Simulation summary

Compound & Space group & System & Method & Remark & Surface energy per unit area [J m⁻²] \\
\hline
ScZr$_{2}$Zn$_{3}$ (110) & P4/mmm, #123 & film 9.3 angstroms in thickness & vdW-DF & doubtful: it includes the strain energy of another functional's geometry & 1.6 \\
Y$_{2}$PdAu (001) & P2$_{1}$/m, #11 & terminated by Y over Au & r²SCAN & - & 1.3 \\
UW$_{4}$C$_{4}$ (120) & I4/m, #87 & - & r²SCAN & - & 2.4 \\
Sr$_{4}$Bi$_{2}$Te (100) & I$\bar{4}$2d, #122 & - & r2SCAN+rVV10 & - & 0.6 \\
Ag3Al & Pmmn & (121) surface & r²SCAN & - & 1.0 \\
Ca2C2At & C2/c & (010) surface, 8.5 Å film & r²SCAN & - & 0.7 \\
CaB2O4 & Pbcn & (001) surface & r²SCAN & - & 0.4 \\
ZrTa2C & Cmmm & (100) surface, 7.2 Å film & SevenNet-l3i5 (machine-learned potential) & - & 1.4 \\
Cr$_{2}$CoP$_{3}$ (001) & Pnma, #62 & - & r²SCAN & - & 1.6 \\
In$_{2}$Ga$_{3}$N$_{3}$As$_{2}$ (010) & Cm, #8 & film 3.6 angstroms in thickness & r²SCAN & - & 0.5 \\
Bi$_{3}$SbS$_{6}$ (10$\bar{2}$) & P2$_{1}$/m, #11 & - & r2SCAN+rVV10 & - & 0.3 \\
W$_{2}$NiB$_{2}$ (112) & Immm, #71 & without spin polarization & r²SCAN & - & 3.2 \\
Cs$_{3}$BAs$_{2}$ (010) & C2/c, #15 & - & r²SCAN & - & 0.2 \\
Fe$_{5}$Ge$_{2}$ (112) & C2/m, #12 & - & r²SCAN & - & 1.4 \\
TiAu$_{2}$Zn$_{2}$ (001) & Cmcm, #63 & film 4.3 angstroms in thickness & r2SCAN+SOC & - & 1.1 \\
Sr$_{2}$BN$_{2}$Cl (101) & Pnma, #62 & terminated by Sr over N, Cl and B & r²SCAN & - & 0.7 \\
Ta$_{2}$Be$_{3}$ (101) & Cmcm, #63 & - & r²SCAN & - & 3.2 \\
La$_{4}$Ag$_{3}$Cu (110) & P4/mmm, #123 & film 5.2 angstroms in thickness & HSE03 & doubtful: it includes the strain energy of another functional's geometry & 0.8 \\
Rb4IrO4 & I4/m & (100) surface, 12.2 Å film & HISS & not the ground state; doubtful: it includes the strain energy of another functional's geometry & 0.5 \\
Li$_{9}$Al$_{4}$Sn$_{5}$ (10$\bar{1}$0) & P$\bar{3}$m1, #164 & terminated by Li$_{3}$AlSn$_{2}$ over Li$_{3}$Al$_{2}$Sn & r²SCAN & - & 0.5 \\
Ba$_{2}$Ru$_{2}$O$_{7}$ (101) & Ima2, #46 & - & r²SCAN & may be polar & 0.6 \\
Al$_{2}$SbP (001) & I$\bar{4}$2d, #122 & terminated by half a plane of Al over SbP & r2SCAN+rVV10 & - & 1.2 \\
Cr$_{2}$O$_{3}$ (010) & Immm, #71 & film 5.8 angstroms in thickness & PBEsol+SOC & not the ground state; doubtful: it includes the strain energy of another functional's geometry & 1.2 \\
Ag$_{2}$TeS$_{3}$ (010) & Cmc2$_{1}$, #36 & terminated by S over Te and Ag$_{2}$S$_{2}$ & r2SCAN+rVV10 & - & 0.2 \\
Ti(CO$_{3}$)$_{2}$ (001) & P2$_{1}$/c, #14 & - & r2SCAN+rVV10 & - & 0.8 \\
Sc$_{4}$GaAlN$_{2}$ (11$\bar{2}$0) & P$\bar{6}$m2, #187 & film 8.0 angstroms in thickness & PBEsol & - & 1.6 \\
Ge5Te6 & C2/c & (131) surface & r²SCAN & - & 0.2 \\
FeNiAl$_{5}$ (013) & Amm2, #38 & without spin polarization & r²SCAN & - & 1.6 \\
ilmenite-type MgSnO3 & R-3 & (10-17) surface & r²SCAN & - & 1.2 \\
Sc$_{3}$P (010) & Cmcm, #63 & - & PBEsol & - & 1.3 \\
Zr3IrS & Cmcm & (130) surface, ending in ZrIr over 2 Zr & r²SCAN & - & 1.4 \\
Cs$_{13}$LiMgGe$_{16}$ (11$\bar{1}$) & P2$_{1}$/c, #14 & - & r²SCAN & may be polar & 0.3 \\